First-principles data

- Li2ZnAt4 (I-42m): r²SCAN+rVV10 conventional cell volume (14 atoms) 520.7 Å³
- K3FeAs2O6 (P-3m1): hybrid DFT (HSE06) cell volume (12 atoms) 188.4 Å³
- CuMg7Hg23BS32 (Cm): HSEsol conventional cell volume 3028 Å³, number of formula units Z 2, volume per atom 23.66 Å³
- Mg2Sc2RhAg3 (I4/mmm): DFT (r2SCAN) cell volume V 578.6 Å³, number of atoms in the cell 32
- CmSCl (P21/c): r²SCAN+rVV10 unit-cell volume (12 atoms) 309.8 Å³, volume per atom 25.82 Å³
- GaY2BN4 (Pm): DFT-PBEsol cell volume V (8 atoms) 93.68 Å³, volume per atom 11.71 Å³
- Ag2Nb3O7F3 (P21): DFT (r2SCAN) cell volume V 380.4 Å³, number of formula units Z 2
- rosiaite (lead metaantimonate): DFT (r2SCAN) cell volume V 132.9 Å³, number of formula units Z 1, volume per atom 14.77 Å³
- Ge2S3Se (Cm): vdW-DF-C09 cell volume 298.5 Å³, number of formula units Z 2
- RbBi2 (Fd-3m): B3LYP conventional cell volume (24 atoms) 951.4 Å³, volume per atom 39.64 Å³
- lithium tantalate (R-3c): DFT (LDA) unit-cell volume (hexagonal axes) 305.6 Å³, number of atoms in the cell 30
- InCr2TaO8 (Imm2): DFT (r2SCAN) volume of the unit cell 261.4 Å³, number of formula units Z 2, volume per atom 10.89 Å³